## ScMg3Pd2 in Fd-3m
r2SCAN results
cell volume: 1822 Å³
number of formula units Z: 16

## CuAuAgSbTe₄ in No. 16
r2SCAN results
volume of the conventional unit cell: 218.6 Å³
number of atoms in the cell: 8

## MoAg₂RbBr₈ in No. 2
r2SCAN+U+rVV10 results
volume of the conventional unit cell: 346.8 Å³
number of formula units Z: 1

## AlSc₃N₄ in No. 65
r2SCAN+SOC results
cell volume: 170.4 Å³
number of formula units Z: 2

## Ga₄NiYGe₂ in No. 166
r2SCAN+rVV10 results
cell volume (hexagonal axes): 439.0 Å³
number of atoms in the cell: 24

## NaTaB₂O₆ in No. 148
r2SCAN results
cell volume V (hexagonal axes): 327.0 Å³
number of formula units Z: 3
volume per atom: 10.90 Å³

## Sc₃MgO in No. 63
PBEsol results
volume of the unit cell (Z = 4): 358.8 Å³

## ZrCaSb in No. 139
r2SCAN+rVV10 results
volume of the unit cell (12 atoms): 318.8 Å³

## C₉H₁₁O₃N in No. 1
r2SCAN+rVV10 results
cell volume V (24 atoms): 212.6 Å³

## Hf2V3Mn in R-3m
PET-OMat-S (machine-learned potential) results
unit-cell volume (hexagonal axes, Z = 3): 282.9 Å³

## tetragonal KO₂
vdW-DF2 results
unit cell volume (6 atoms): 104.7 Å³

## YPb₂SbO₆ in No. 225
r2SCAN results
volume of the unit cell: 578.8 Å³
number of formula units Z: 4

## PtCd₂SSe₂ in No. 164
r2SCAN results
unit cell volume: 123.5 Å³
number of formula units Z: 1
volume per atom: 20.58 Å³

## CuO in No. 154
LDA results
conventional cell volume: 52.87 Å³
number of atoms in the cell: 6

## MoV₄Ti in No. 216
HSEsol results
conventional cell volume (Z = 4): 330.5 Å³

## K2FeGeTe4 in I-42m
PET-OMat-S (machine-learned potential) results
cell volume (Z = 2): 544.0 Å³